First-principles data

Task: estimate the r2SCAN+rVV10 result for a bilayer of Fe3S4.
Answer: shear stiffness Ks 10.0 GPa/nm and van der Waals gap (nucleus to nucleus) 3.12 Å